crystal & symmetry & theory & result \\
\hline
zinc copper oxide (Zn$_{3}$Cu$_{2}$O$_{5}$) & Immm & r2SCAN meta-GGA & unit cell volume 201.1 Å³; number of atoms in the cell 20 \\
indium gallium aluminum phosphide (InGa$_{2}$Al$_{2}$P$_{5}$) & Imm2 & SevenNet-l3i5 (machine-learned potential) & unit cell volume 436.2 Å³; number of formula units Z 2 \\
HfVW intermetallic & P4/nmm & GGA-PBEsol & unit cell volume (6 atoms) 99.07 Å³; volume per atom 16.51 Å³ \\
beryllium mercury sulfide (BeHgS$_{2}$) & Pmn2$_{1}$ & DFT-LDA & unit cell volume (Z = 2) 147.0 Å³ \\